Hf₂Si₅C₇ [R3m] by GGA-PBEsol => cell volume (hexagonal axes, 42 atoms) 495.8 Å³
CoPt₂ [I4₁/amd] by MEAM (force field) => cell volume (Z = 8) 338.0 Å³, volume per atom 14.08 Å³
Hf₆Ru₅Ir [Immm] by r2SCAN meta-GGA => cell volume 405.8 Å³, number of atoms in the cell 24
Hg₈Cd₇WTe₈S₈ [P1] by r²SCAN+rVV10 => cell volume 949.8 Å³, number of atoms in the cell 32, volume per atom 29.68 Å³